Computed values

NiRhP (P-62m)
functional: DFT-r2SCAN
minimum Ni–P interatomic distance: 2.23 Å
minimum Rh–P interatomic distance: 2.31 Å

hexagonal PtAl6Si2 (No. 189)
functional: DFT-r2SCAN
minimum Al–Si interatomic distance: 2.50 Å
minimum Pt–Al interatomic distance: 2.56 Å

hexagonal PaNiAs (No. 187)
functional: DFT-r2SCAN
minimum Ni–As interatomic distance: 2.30 Å
minimum Pa–As interatomic distance: 3.02 Å

triclinic RbTcO3 (No. 2)
functional: DFT-r2SCAN
minimum Tc–O interatomic distance: 1.75 Å
minimum Rb–O interatomic distance: 2.89 Å

tetragonal Zr2Pt9Bi (No. 123)
functional: DFT-r2SCAN
minimum Zr–Pt interatomic distance: 2.80 Å
minimum Pt–Pt interatomic distance: 2.81 Å
minimum Pt–Bi interatomic distance: 2.87 Å

trigonal Mg2Pt3Zn (No. 164)
functional: DFT-r2SCAN
minimum Mg–Pt interatomic distance: 2.65 Å
minimum Pt–Zn interatomic distance: 2.68 Å

tetragonal SrIrSn5 (No. 123)
functional: DFT-r2SCAN
minimum Ir–Sn interatomic distance: 2.81 Å
minimum Sr–Sn interatomic distance: 3.34 Å

hexagonal Hf4SnGeN2 (No. 187)
functional: DFT-r2SCAN
minimum Hf–N interatomic distance: 2.25 Å
minimum Hf–Ge interatomic distance: 2.81 Å
minimum Hf–Sn interatomic distance: 3.02 Å

monoclinic ordered Zr0.5Ti0.5O2 (No. 13)
functional: DFT-r2SCAN
minimum Ti–O interatomic distance: 1.85 Å
minimum Zr–O interatomic distance: 2.12 Å

MnRh2Se4 (Fd-3m)
functional: DFT-r2SCAN
minimum Rh–Se interatomic distance: 2.50 Å
minimum Mn–Se interatomic distance: 2.52 Å

tetragonal Ag4Au4In (No. 139)
functional: DFT-r2SCAN
minimum Ag–Au interatomic distance: 2.89 Å
minimum Au–In interatomic distance: 2.89 Å

orthorhombic K4CaSi3O9 (No. 40)
functional: DFT-r2SCAN
minimum Si–O interatomic distance: 1.60 Å
minimum Ca–O interatomic distance: 2.28 Å
minimum K–O interatomic distance: 2.52 Å

Fe3IrPt6 (P21/m)
functional: DFT-r2SCAN
minimum Fe–Pt interatomic distance: 2.67 Å
minimum Ir–Ir interatomic distance: 2.70 Å
minimum Pt–Pt interatomic distance: 2.71 Å

monoclinic AgCdGaTe3 (No. 8)
functional: r²SCAN+rVV10
minimum Ga–Te interatomic distance: 2.57 Å
minimum Ag–Te interatomic distance: 2.75 Å
minimum Cd–Te interatomic distance: 2.80 Å

hexagonal Y5Sb3S (No. 193)
functional: r²SCAN+rVV10
minimum Y–S interatomic distance: 2.78 Å
minimum Y–Sb interatomic distance: 3.10 Å

Y6Zn5 (Immm)
functional: DFT-r2SCAN
minimum Y–Zn interatomic distance: 3.04 Å